Simulation summary

Within DFT-r2SCAN, Nb₄CoAs (P4/mcc, #124) is found to have a DOS at E_F of 0.54 per eV per atom.
Within DFT-r2SCAN, La₂Ag (I4/mmm, #139) is found to have a DOS at E_F of 0.98 per eV per atom.
TaNb₂In (P4/mmm, #123) was studied in DFT-r2SCAN, where its DOS at E_F equals 0.52 per eV per atom.
ScPd₂Ge (Cmcm, #63) was studied in DFT-r2SCAN, where its DOS at E_F equals 0.39 per eV per atom.
BaMgGa₂ (Pnma, #62) was studied in DFT-r2SCAN, where its DOS at E_F equals 0.56 per eV per atom.
Hf₂MoAu (P4/mmm, #123) was studied in DFT-r2SCAN, where its DOS at E_F equals 0.72 per eV per atom.
Within DFT-r2SCAN, Zr₆AlSe₂ (Pnnm, #58) is found to have a DOS at E_F of 0.63 per eV per atom.
CaPtP (P2₁3, #198) was studied in DFT-r2SCAN, where its DOS at E_F equals 0.18 per eV per atom.
Within DFT-r2SCAN, La2SiC (P1) is found to have a DOS at E_F of 0.51 per eV per atom.
LaYAu₃ (Cmcm, #63) was studied in DFT-r2SCAN, where its DOS at E_F equals 0.79 per eV per atom.
BaSrPd₂Ga₂ (P3̄m1, #164) was studied in DFT-r2SCAN, where its DOS at E_F equals 0.64 per eV per atom.
Within DFT-r2SCAN, Ba3Zn2Sn3 (Cmcm) is found to have a DOS at E_F of 0.51 per eV per atom.
PaUSbN₂ (I4mm, #107) was studied in DFT-r2SCAN, where its DOS at E_F equals 0.12 per eV per atom.
Pd3AuZn4 (P4/mmm) was studied in DFT-r2SCAN, where its DOS at E_F equals 0.26 per eV per atom.
FePt₇Cu₄ (C2/m, #12) was studied in DFT-r2SCAN, where its DOS at E_F equals 0.53 per eV per atom.
Within DFT-r2SCAN, TiTaSb (I4/mmm, #139) is found to have a DOS at E_F of 0.54 per eV per atom.
Sc₇Fe₂Se₂ (Imm2, #44) was studied in DFT-r2SCAN, where its DOS at E_F equals 0.40 per eV per atom.
Within DFT-r2SCAN, Nb₅CuSn₃ (P6₃/mcm, #193) is found to have a DOS at E_F of 0.50 per eV per atom.
Ni7(PO4)6 (P-1) was studied in r2SCAN+U, where its DOS at E_F equals 0.26 per eV per atom.
Within DFT-r2SCAN, BaPd2GaAl2 (Cmcm) is found to have a DOS at E_F of 0.43 per eV per atom.
Within DFT-r2SCAN, LaPd₁₅Bi₄ (P4/mmm, #123) is found to have a DOS at E_F of 0.53 per eV per atom.
Within DFT-r2SCAN, Ca₂Rh₃Bi₄ (Fmmm, #69) is found to have a DOS at E_F of 0.39 per eV per atom.
Ag₄Te₂SeS₅ (Amm2, #38) was studied in r2SCAN+rVV10, where its DOS at E_F equals 0.23 per eV per atom.
SrCu₂P₄ (Fddd, #70) was studied in DFT-r2SCAN, where its DOS at E_F equals 0.12 per eV per atom.
Y₂Zn₁₇ (R3̄m, #166) was studied in DFT-r2SCAN, where its DOS at E_F equals 0.21 per eV per atom.
Within DFT-r2SCAN, Pd₄InGa₃ (R3, #146) is found to have a DOS at E_F of 0.28 per eV per atom.
AgInGa₄ (C2/m, #12) was studied in DFT-r2SCAN, where its DOS at E_F equals 0.36 per eV per atom.
Li₂ZnSn₂ (I4₁/amd, #141) was studied in DFT-r2SCAN, where its DOS at E_F equals 0.084 per eV per atom.
ZrIrPdZn (I4̄m2, #119) was studied in DFT-r2SCAN, where its DOS at E_F equals 0.29 per eV per atom.
Sc12Cu5Sn (Immm) was studied in DFT-r2SCAN, where its DOS at E_F equals 0.62 per eV per atom.
Within DFT-r2SCAN, Mn₃Pd₄Sn (I4/mmm, #139) is found to have a DOS at E_F of 0.31 per eV per atom.
Mg₁₆InAl₁₂ (Cm, #8) was studied in DFT-r2SCAN, where its DOS at E_F equals 0.33 per eV per atom.